Simulation summary

Al3Br12In (space group C2) was studied in r²SCAN+D3(BJ), where its unit cell volume equals 900.0 Å³ and its number of formula units Z equals 2. LiPtAlGe (space group F-43m) was studied in r²SCAN, where its volume of the unit cell equals 228.6 Å³, its number of atoms in the cell equals 16 and its volume per atom equals 14.29 Å³. CdPdAl2 (space group Fm-3m) was studied in revPBE, where its cell volume (16 atoms) equals 276.5 Å³. Within PBEsol, chalcopyrite-type BeP2Si is found to have a volume of the unit cell of 263.9 Å³, a number of formula units Z of 4 and a volume per atom of 16.50 Å³.